## TaZr2 (space group Cmmm)
PET-OMat-S (machine-learned potential) results
cell volume V (Z = 4): 254.0 Å³

## MgZn2SSe2 (space group Cm)
r2SCAN meta-GGA results
volume of the conventional unit cell: 272.7 Å³
number of atoms in the cell: 12
volume per atom: 22.73 Å³

## wurtsalt ZnZrN2 (space group P3m1, #156)
vdW-DF3-opt1 results
unit-cell volume (4 atoms): 48.69 Å³

## monoclinic La2ZrTiO4N2 (space group P2_1, #4)
r2SCAN meta-GGA results
cell volume V (20 atoms): 267.0 Å³
volume per atom: 13.35 Å³

## monoclinic CdHgSe2 (space group Cm, #8)
BEEF-vdW results
cell volume V: 500.1 Å³
number of atoms in the cell: 16

## tetragonal GaVO4 (space group I4_1/amd, #141)
r2SCAN meta-GGA results
unit cell volume: 277.5 Å³
number of atoms in the cell: 24

## tetragonal CaLaYAg (space group P4mm, #99)
DFT (PBEsol) results
volume of the conventional unit cell (Z = 1): 117.5 Å³

## scheelite LiLuF4
DFT-LDA results
unit cell volume: 260.4 Å³
number of formula units Z: 4

## MnV3S6 (space group P6322)
r2SCAN meta-GGA results
cell volume V (20 atoms): 339.2 Å³
volume per atom: 16.96 Å³

## Li3YBr6 (space group Fm-3m)
MACE-MPA-0 (machine-learned potential) results
cell volume (Z = 4): 1330 Å³

## tetragonal CaAg2SnTe4 (space group I-42m, #121)
PET-OMAD-S (machine-learned potential) results
unit cell volume: 555.4 Å³
number of formula units Z: 2

## tetragonal ScV2Ga4 (space group I4/mmm, #139)
r2SCAN meta-GGA results
cell volume: 214.2 Å³
number of atoms in the cell: 14

## monoclinic RbSbO2 (space group C2/c, #15)
MACE-MPA-0+D3(BJ) (machine-learned potential) results
cell volume: 333.8 Å³
number of atoms in the cell: 16

## cubic LaN2 (space group Fm-3m, #225)
MACE-MPA-0 (machine-learned potential) results
unit cell volume: 198.6 Å³
number of formula units Z: 4
volume per atom: 16.55 Å³

## V2CoNiSi8 (space group C2/m)
MACE-MPA-0 (machine-learned potential) results
unit cell volume (24 atoms): 336.8 Å³

## orthorhombic LaCoIn4 (space group Cmcm, #63)
DFT (PBE) results
volume of the conventional unit cell: 561.4 Å³
number of formula units Z: 4